First-principles data

According to DFT (r2SCAN), Ge13Ru4Y3 (110) (Pm-3n) (terminated by 3 Ge over Ru2Ge and, on the other side, terminated by Y over 2 Ge) has a surface energy γ̄ (mean of top and bottom surfaces) of 1.21 J/m^2 and a directionally averaged mean tensile surface stress f of 1.0 N/m.

According to r2SCAN+rVV10, AlNV2 (P63/mmc) has a bulk modulus B of 172 GPa.

According to r2SCAN with HSE06 band edges, F_S in Cu2HgSSe3Si (Cm) (in the growth that favours it most) has a formation energy at the VBM for charge state +1 of 0.55 eV, a formation energy at the VBM for charge state 0 of 1.62 eV and a formation energy at the VBM for charge state -1 of 2.73 eV.

At the hybrid DFT (HSE06) level, O2Te (P2/c) shows a calculated E_gap of 3.77 eV. As measured, O2Te (α, P41212) has an optical gap of 3.75 eV.